[r2SCAN with HSE06 band edges] 3R delafossite CuYO₂, O vacancy (remark: further charges may be stable): number of singly occupied orbitals in the +2 charge state = 0.00, number of singly occupied orbitals in the +1 charge state = 1, number of singly occupied orbitals in the 0 charge state = 0.00
[r2SCAN+rVV10 and r2SCAN] BiOS (space group I4/mmm): phonon frequency ω of the mode with the highest Raman intensity = 127 cm^-1, percent of the area under the Raman spectrum due to the strongest band = 90, Raman efficiency of the strongest peak = 23000 ×10⁻⁹ per cm per sr, summed Raman efficiency ΣS_i (all peaks) = 25000 ×10⁻⁹ per cm per sr, mean ε_∞ = 8.90